Compound  Symmetry  Functional  Result
Mg3PtZn  Pmmn  r²SCAN  DOS(E_F) 0.39 per eV per atom
KNa2SbSeS3  Cm  DD-PBE0  computed bandgap 3.71 eV